First-principles data

[r2SCAN] ZrTiVO (Immm): unit cell volume (16 atoms) = 223.7 Å³
[PBEsol] Y2InGaO6 (#187): unit-cell volume = 132.1 Å³, number of formula units Z = 1, volume per atom = 13.21 Å³
[r²SCAN+U] Pb2TiVO6 (P4mm): cell volume (10 atoms) = 134.6 Å³, volume per atom = 13.46 Å³
[PET-OMAD-S (machine-learned potential)] antiperovskite CdCNi3 (Pm-3m): unit cell volume (5 atoms) = 55.16 Å³
[HSE06] CsNaCdO2 (#12): unit cell volume (Z = 4) = 382.5 Å³
[r2SCAN] Ga2SbS (#12): conventional cell volume (8 atoms) = 166.0 Å³
[r2SCAN] Ta4Ni3 (#191): cell volume = 101.9 Å³, number of atoms in the cell = 7, volume per atom = 14.55 Å³
[r²SCAN+rVV10] K3Au5In (#74): cell volume (Z = 4) = 912.6 Å³
[r²SCAN+rVV10] Hf(CO3)2 (#147): volume of the conventional unit cell (9 atoms) = 104.6 Å³
[PBEsol] TiZnB (#164): unit cell volume (6 atoms) = 73.16 Å³, volume per atom = 12.19 Å³
[r2SCAN] Mn2Pd9Sn (P4/mmm): volume of the conventional unit cell = 182.8 Å³, number of atoms in the cell = 12
[vdW-DF2] C15 LaPt2 (#227): unit-cell volume = 538.1 Å³, number of formula units Z = 8